Compound & Symmetry & System & Method & Computed E_gap [eV] \\
\hline
Ir₄ScMg & F-43m, cubic & uniaxial strain ∥ [111]: +1%, transverse dimensions constant & OFR2 & 0.00 \\